Calculated properties

orthorhombic HoSeF [#62] was studied in r2SCAN meta-GGA, where its unit cell volume equals 751.3 Å³, its number of formula units Z equals 12 and its volume per atom equals 20.87 Å³. Within DFT (PBE), cubic BaSnO3 [Pm-3m] is found to have a cell volume V (5 atoms) of 72.89 Å³. Within DFT (PBE), rhombohedral Hg₄SeTe₃ [#166] is found to have a cell volume V (hexagonal axes, 24 atoms) of 668.3 Å³. Within SevenNet-0 (machine-learned potential), monoclinic YAgS₂ [#10] is found to have a unit cell volume (Z = 2) of 190.6 Å³ and a volume per atom of 23.82 Å³. Within DFT (PBE), Ru [Fm-3m] is found to have a volume of the unit cell of 55.25 Å³ and a number of atoms in the cell of 4. orthorhombic Sr₂HgP₂ [#36] was studied in r2SCAN+rVV10, where its unit cell volume equals 531.4 Å³ and its number of atoms in the cell equals 20. Within DFT-LDA, RuGe [Pm-3m] is found to have a cell volume of 26.41 Å³ and a number of formula units Z of 1. cubic Cd₆TiO₈ [#225] was studied in SevenNet-0 (machine-learned potential), where its conventional cell volume equals 839.0 Å³ and its number of formula units Z equals 4. monoclinic Ca₂Ni₃O₈ [#12] was studied in r2SCAN meta-GGA, where its volume of the conventional unit cell (Z = 2) equals 287.1 Å³. monoclinic KNaCdP₂O₇ [#14] was studied in r2SCAN meta-GGA, where its volume of the unit cell equals 712.8 Å³ and its number of formula units Z equals 4. Mg3ZnGe8 [R-3m] was studied in vdW-DF2, where its volume of the conventional unit cell (hexagonal axes) equals 850.2 Å³ and its number of atoms in the cell equals 36. Within DFT (PBE), trigonal Ge₄SnC₃ [#156] is found to have a unit cell volume of 129.6 Å³, a number of formula units Z of 1 and a volume per atom of 16.20 Å³. Within r2SCAN meta-GGA, HZO [#12] is found to have a unit cell volume of 352.1 Å³ and a number of atoms in the cell of 24. Within DFT (PBEsol), rhombohedral Cu₅Ge₂ [#166] is found to have a volume of the unit cell (hexagonal axes) of 280.2 Å³ and a number of formula units Z of 3. monoclinic Hf₃CN₂ [#12] was studied in DFT (PBEsol), where its unit-cell volume (Z = 4) equals 279.1 Å³. Within r2SCAN meta-GGA, hexagonal ScNi₂Si [#194] is found to have a unit cell volume (8 atoms) of 108.8 Å³. Within DFT (PBEsol), monoclinic BaSrPbGe [#5] is found to have a volume of the conventional unit cell (8 atoms) of 271.2 Å³. BaTiO3 [Amm2] was studied in rigid-ion Morse (force field) (remark: doubtful), where its unit-cell volume equals 128.3 Å³ and its number of atoms in the cell equals 10. Within r2SCAN meta-GGA, HfPt7 [Fm-3m] is found to have a unit-cell volume (32 atoms) of 503.0 Å³. tetragonal Na₂LiAsSe₄ [#82] was studied in PET-OMat-S (machine-learned potential), where its unit-cell volume equals 423.3 Å³ and its number of atoms in the cell equals 16. hexagonal ScAgAl [#190] was studied in r2SCAN meta-GGA, where its cell volume V equals 335.3 Å³ and its number of formula units Z equals 6. Within rVV10, rock-salt thorium mononitride [#225] is found to have a unit-cell volume (Z = 4) of 142.0 Å³. Within r2SCAN meta-GGA, orthorhombic TiCoP [#62] is found to have a conventional cell volume (12 atoms) of 143.9 Å³. Within LDA+U, monoclinic Mn₃ZnF₈ [#10] is found to have a unit-cell volume (12 atoms) of 140.5 Å³.